DFT results

PET-OMat-S (machine-learned potential) predicts that GaAlPSb [R3m, #160] has a conventional cell volume (hexagonal axes) of 306.1 Å³, a number of formula units Z of 3 and a volume per atom of 25.51 Å³.